First-principles data

Task: estimate the GGA-PBEsol result for intermetallic BaAgSn (space group C2, No. 5).
Answer: unit-cell volume 343.3 Å³, number of formula units Z 4 and volume per atom 28.61 Å³